In2O (Pn-3m, no. 224) / DFT-PBEsol / unit cell volume (6 atoms) 126.8 Å³
trirutile ZnTa2O6 / r²SCAN+D4 / volume of the conventional unit cell (Z = 2) 205.2 Å³ / volume per atom 11.40 Å³